Computed values

Within DFT-HSE06, half-Heusler ZrCoSb is found to have an electronic dielectric constant of 15.8, a real part of the refractive index of 3.97, a linear birefringence of 0.000, a below-gap reflectance of 0.357 and an electronic polarizability α_e of 11.1 Å³ per formula unit. BaCaLaSbO6 (P-1, no. 2) was studied in DFT-r2SCAN, where its ω_LO,max equals 715 cm^-1. AgCd2PuO6 (R3, no. 146) was studied in r²SCAN shifted to the HSE06 gap, where its theoretical E_onset − E_g equals 0.26 eV, its direct absorption onset at α = 10 μm⁻¹ equals 2.05 eV, its 589 nm absorption coefficient due to k-conserving transitions equals 19 per μm and its limiting efficiency of a 0.5-micrometre-thick solar cell based on the direct absorption spectrum equals 20.3 %. amorphous Ge27Si20Te53 was studied in r²SCAN+rVV10 (remark: a learned potential made the glass), where its specific heat capacity in the harmonic approximation at 100 K equals 0.186 J/(g K), its specific heat capacity in the harmonic approximation at 150 K equals 0.218 J/(g K), its specific heat capacity in the harmonic approximation at 200 K equals 0.236 J/(g K), its specific heat capacity in the harmonic approximation at 250 K equals 0.246 J/(g K), its specific heat capacity in the harmonic approximation at 300 K equals 0.252 J/(g K) and its specific heat capacity in the harmonic approximation at 400 K equals 0.259 J/(g K).